Computed values

Sn8MnLa4 (No. 25) by r2SCAN -> unit-cell volume (Z = 1) 375.4 Å³, volume per atom 28.88 Å³